First-principles data

Mo6GaSi (space group Pm-3, no. 200) by r2SCAN => ΔE_hull 0.0 meV per atom, energy of cohesion 5.42 eV/atom, total density of states (TDOS) at EF 0.48 per eV per atom, bare electronic specific heat coefficient γ 9.04 mJ/(mol K²), ρ_calc 9.44 g/cm³
Y2NiRuGa4 (space group Amm2) by r2SCAN => ΔE_hull 30 meV per atom, energy of cohesion 4.46 eV/atom, total density of states (TDOS) at EF 0.67 per eV per atom, bare electronic specific heat coefficient γ 12.64 mJ/(mol K²), ρ_calc 7.20 g/cm³